Within DFT-HSE06, Rb2NaNbS4 in Fddd is found to have a theoretical band gap of 3.4 eV.
SrSc(BO3)2 in R-3 was studied in DFT-r2SCAN, where its average on-site plus induced spin moment μ_s per O equals 0.17 μB.
A (10-14) slab of MnSnF6 in R-3 (top layer F, then F) was studied in r2SCAN+U, where its surface relaxation Δz of the outer F atoms (relative to the slab center, outward positive) equals 0.02 Å.
The Ti–vacancy pair moving on the Zn sublattice in ZnTe (q = 0) was studied in DFT-r2SCAN, where its migration barrier for 3D diffusion equals 1.20 eV and its highest solute-jump saddle-point energy E_sp equals 0.96 eV.
Within DFT-HSE06, KPbFe2Cl8 in P1 is found to have a largest sphere-integrated Fe moment magnitude of 3.94 μB and a largest sphere-integrated Cl moment magnitude of 0.14 μB.
PtGeSe in Pca21 was studied in DFT-r2SCAN, where its bulk modulus B_0 equals 134 GPa.
Within DFT-r2SCAN, Zn4Ga5Al2 in C2/m is found to have a Zn 3d partial density of states at the Fermi level per eV per Zn atom of 0.012, a Ga 4s partial density of states at the Fermi level per eV per Ga atom of 0.11, a Ga 4p partial density of states at the Fermi level per eV per Ga atom of 0.30 and an Al 3p partial density of states at the Fermi level per eV per Al atom of 0.28.
Within DFT-r2SCAN, Lu15ScO24 in C2 is found to have an electronic contribution to the dielectric constant of 3.90, an ionic permittivity of 9.07, a n of 1.98, a birefringence Δn of 0.003, a reflectivity below the band gap of 0.107 and a high-frequency polarizability α_∞ of 64.6 Å³ per formula unit.
RbCu2OsCl8 in P-1 was studied in r2SCAN+U+rVV10, where its ΔH_f equals -0.9 eV per atom.
Within SevenNet-0 (machine-learned potential), TaNi4Al5 in P4/mmm is found to have an elastic stiffness constant C44 of 60.46 GPa, a ν_H of 0.414, a polycrystalline longitudinal sound velocity of 5.638 km s⁻¹, a polycrystalline transverse sound velocity of 2.164 km s⁻¹ and an elastic Debye temperature θ_D of 310.9 K.
LaInGa in P3m1 was studied in DFT-r2SCAN, where its absolute value of the nuclear quadrupole coupling constant of indium equals 13.9 MHz, its highest zero-field quadrupole resonance frequency of the In nuclei equals 2.31 MHz, its principal EFG component V_zz at the Ga site equals 0.89 ×10²¹ V/m², its Ga quadrupolar asymmetry parameter η_Q equals 0.00, its absolute value of the nuclear quadrupole coupling constant of gallium equals 3.68 MHz and its highest zero-field quadrupole resonance frequency of the Ga nuclei equals 1.84 MHz.
Zr2Ti2C3 in C2/m was studied in DFT-r2SCAN, where its 4d-projected electron count per Zr site in the occupied bands equals 2.8, its 3d-projected electron count per Ti site in the occupied bands equals 2.7, its Ti 3d-band center vs. E_F (occupied states) equals -2.32 eV, its 2p-projected electron count per C site in the occupied bands equals 3.4 and its C 2p-band center vs. E_F (occupied states) equals -3.01 eV.
PaOI2 in R3m (at 300 K) was studied in r2SCAN+rVV10, where its grain-interior phonon thermal conductivity parallel to a at 100 nm grain size equals 6.6 W m-1 K-1, its intragranular κ_lat along the b axis (grain size 100 nm) equals 6.6 W m-1 K-1 and its c-axis lattice thermal conductivity of a single 100 nm grain equals 0.57 W m-1 K-1.
Cs4SeSO6 in P3m1 was studied in HSE06+BSE, where its binding energy of the lowest Q = 0 exciton equals 1.292 eV, its photon energy of the first optically allowed exciton resonance equals 3.916 eV and its n(589 nm) with excitonic effects equals 1.775.
CrNiF6 in R-3 was studied in r2SCAN+rVV10, where its magnetic moment equals 0.0 μB/atom.
Electrons in Cs2Pt3S4 in Fmmm was studied in r2SCAN + spin-orbit coupling, where its thermoelectric power (TEP) at 300 K with doping of 1e+18 per cubic centimetre equals -683 μV K⁻¹, its thermoelectric power (TEP) at 300 K with doping of 1e+19 per cubic centimetre equals -485 μV K⁻¹, its thermoelectric power (TEP) at 300 K with doping of 1e+20 per cubic centimetre equals -290 μV K⁻¹ and its thermoelectric power (TEP) at 300 K with doping of 1e+21 per cubic centimetre equals -108 μV K⁻¹.
amorphous (Al2O3)0.274(TiO2)0.459(HfO2)0.268 was studied in r2SCAN+rVV10 (remark: a learned potential made the glass; this method failed its lab check; its conductivities tend to be low), where its harmonic (Allen-Feldman) thermal conductivity at 100 K equals 0.436 W m-1 K-1, its harmonic (Allen-Feldman) thermal conductivity at 150 K equals 0.675 W m-1 K-1, its harmonic (Allen-Feldman) thermal conductivity at 200 K equals 0.862 W m-1 K-1, its harmonic (Allen-Feldman) thermal conductivity at 250 K equals 1.00 W m-1 K-1, its harmonic (Allen-Feldman) thermal conductivity at 400 K equals 1.24 W m-1 K-1 and its harmonic (Allen-Feldman) thermal conductivity at 500 K equals 1.31 W m-1 K-1.
Within r2SCAN+rVV10 with HSE06 band edges, ScGe(010) on RbNdS2(10-14) (remark: this method failed a lab check: a barrier's change between two metals on one substrate; 4f levels left out) is found to have an n-type Schottky barrier of 0.27 eV and a p-type Schottky barrier of 2.81 eV.
Within DFT-r2SCAN, NbW5 in Cmmm is found to have a G of 140 GPa and a modulus of elasticity in tension of 363 GPa.
UPTe in I4/mmm was studied in DFT-r2SCAN, where its 6d-projected electron count per U site in the occupied bands equals 2.7, its 5f-projected electron count per U site in the occupied bands equals 3.0, its U 5f-band center vs. E_F (occupied states) equals -0.86 eV, its 3p-projected electron count per P site in the occupied bands equals 3.2, its P 3p-band center vs. E_F (occupied states) equals -3.13 eV and its 5s-projected electron count per Te site in the occupied bands equals 1.6.
Within GFN1-xTB (tight binding), Li_{Ge} (site 1 of 2) in 4H-Ge (1 in 32) is found to have a theoretical highest occupied to lowest unoccupied eigenvalue gap of 0.000 eV.
Within DFT-r2SCAN, Cu_{i} in amorphous O63.64Zr18.18Al18.18 (mean over sites) (remark: the same calculation in HSE06 failed its lab check; a learned potential made the glass) is found to have a (2+/3+) level relative to the valence band maximum of 0.15 eV, a (+/2+) level relative to the valence band maximum of 1.37 eV, a (0/+) level relative to the valence band maximum of 3.69 eV, a (−/0) level relative to the valence band maximum of 3.24 eV and a (−/+) level relative to the valence band maximum of 3.46 eV.
Within DFT-r2SCAN, Cu3TaTeSe3 in R3m (at 300 K) is found to have a median free path ℓ of the phonons that carry heat of 100 nm, a median v_g of heat-carrying phonons of 1.8 km s⁻¹ and a median phonon scattering time for heat-carrying modes of 57 ps.
KCrS2 in R-3m was studied in DFT-r2SCAN, where its ΔH_f equals -1.3 eV per atom.
O on P's site in CdIn4P4Se in R3m (site 3a at 0 0 0.05) was studied in r2SCAN+rVV10 with HSE06 band edges, where its number of unpaired electrons in the +1 charge state equals 0.00 and its number of unpaired electrons in the 0 charge state equals 1.
Within MACE-MPA-0 (machine-learned potential), Pb2CdS2Se in Imm2 is found to have a ΔH_f of -0.5 eV per atom.
Sc2NiPdBi2 in Pm was studied in DFT-r2SCAN, where its energy above the convex hull equals 9 meV atom⁻¹, its cohesive energy (E_coh) equals 4.36 eV per atom, its density equals 8.75 g/cc and its formation enthalpy with spin-orbit coupling equals -0.754 eV per atom.
Within r2SCAN+rVV10, Pt2Bi3Te in P-3m1 is found to have a G of 22 GPa and a modulus of elasticity in tension of 57 GPa.
Within DFT-r2SCAN, Pa2NHTe2 in Ibam is found to have a ΔH_f of -1.3 eV per atom.
Within DFT-r2SCAN, Ba2CaPd4Ge3 in P-4m2 is found to have a R(450 nm) of 40 %, a R(550 nm) of 38 %, a R(633 nm) of 54 % and a R(650 nm) of 56 %.
Within DFT-r2SCAN, Mg4CrRh5 in P4/mmm is found to have a ΔH_f of -0.4 eV per atom.
Within r2SCAN+DMFT at 600 K with a fixed double counting, paramagnetic, W2MnB4 in Immm (double counting: fixed, bands: r2scan, kelvin: 600) is found to have a DMFT spectral gap in the paramagnetic state of 0.0 eV, a DMFT local moment m_loc on long timescales of 1.54 μB and an equal-time local moment from DMFT of 2.4 μB.